Simulation summary

| Compound | Space group | Functional | Result |
|---|---|---|---|
| Y6PdTe2 | P-62m | r²SCAN+rVV10 | number of electrons in occupied 5p states per Te atom 4.4; centre of gravity of the occupied Te 5p states with respect to the Fermi energy -4.37 eV |
| cubic Sr3Pt4Al4 | I-43m, #217 | r²SCAN | number of electrons in occupied 5d states per Pt atom 9.3; centre of gravity of the occupied Pt 5d states with respect to the Fermi energy -3.35 eV; number of electrons in occupied 3p states per Al atom 2.3; centre of gravity of the occupied Al 3p states with respect to the Fermi energy -3.28 eV |
| trigonal Cs3BaPb2Br9 | P-3m1, #164 | r²SCAN+rVV10 | number of electrons in occupied 6p states per Pb atom 1.4; number of electrons in occupied 4p states per Br atom 5.6; normalized first moment of the occupied Br 4p projected density of states about the VBM -1.77 eV |
| tetragonal BaPt4Zn9 | I4/mcm, #140 | r²SCAN | number of electrons in occupied 5p states per Ba atom 6.0; centre of gravity of the occupied Ba 5p states with respect to the Fermi energy -13.27 eV; number of electrons in occupied 5d states per Pt atom 9.4; centre of gravity of the occupied Pt 5d states with respect to the Fermi energy -3.31 eV; number of electrons in occupied 3d states per Zn atom 10; centre of gravity of the occupied Zn 3d states with respect to the Fermi energy -7.47 eV |
| monoclinic KAl2O2(PO4) | C2/c, #15 | r²SCAN | number of electrons in occupied 2p states per O atom 5.2; normalized first moment of the occupied O 2p projected density of states about the VBM -2.93 eV |
| rhombohedral ordered Rb0.5Na0.5InI3 | R3, #146 | r²SCAN+rVV10 | number of electrons in occupied 4p states per Rb atom 6.0; normalized first moment of the occupied Rb 4p projected density of states about the VBM -10.83 eV; number of electrons in occupied 5s states per In atom 1.5; normalized first moment of the occupied In 5s projected density of states about the VBM -4.05 eV; number of electrons in occupied 5p states per In atom 1.4; number of electrons in occupied 5p states per I atom 5.4 |
| tetragonal La2Rh4GaAs3 | P-4m2, #115 | r²SCAN | number of electrons in occupied 5d states per La atom 2.1; centre of gravity of the occupied La 5d states with respect to the Fermi energy -2.78 eV; number of electrons in occupied 4f states per La atom 0.2; centre of gravity of the occupied La 4f states with respect to the Fermi energy -2.00 eV; number of electrons in occupied 4d states per Rh atom 8.3; centre of gravity of the occupied Rh 4d states with respect to the Fermi energy -2.83 eV |
| triclinic C6H14Cr3N2O10 | P-1, #2 | r²SCAN+U+rVV10 | number of electrons in occupied 2p states per C atom 2.9; normalized first moment of the occupied C 2p projected density of states about the VBM -4.55 eV; number of electrons in occupied 2p states per O atom 4.6; normalized first moment of the occupied O 2p projected density of states about the VBM -2.09 eV |
| tetragonal Tl4FeF6 | P4/mnc, #128 | r²SCAN+U | number of electrons in occupied 2p states per F atom 5.6; normalized first moment of the occupied F 2p projected density of states about the VBM -4.55 eV |
| triclinic C19H13ClF2N2O2 | P-1, #2 | r²SCAN+rVV10 | number of electrons in occupied 2p states per C atom 2.7; normalized first moment of the occupied C 2p projected density of states about the VBM -5.54 eV; number of electrons in occupied 1s states per H atom 0.7; normalized first moment of the occupied H 1s projected density of states about the VBM -6.43 eV; number of electrons in occupied 2p states per O atom 4.4; normalized first moment of the occupied O 2p projected density of states about the VBM -4.15 eV |
| tetragonal Cs8PI5 | I-4, #82 | r²SCAN+rVV10 | number of electrons in occupied 5p states per Cs atom 6.0; normalized first moment of the occupied Cs 5p projected density of states about the VBM -10.12 eV; number of electrons in occupied 3p states per P atom 4.9; normalized first moment of the occupied P 3p projected density of states about the VBM -0.06 eV; number of electrons in occupied 5p states per I atom 5.7; normalized first moment of the occupied I 5p projected density of states about the VBM -3.88 eV |
| cubic LiY3S4 | Pm-3m, #221 | r²SCAN | number of electrons in occupied 4d states per Y atom 2.1; number of electrons in occupied 3p states per S atom 4.8; centre of gravity of the occupied S 3p states with respect to the Fermi energy -4.99 eV |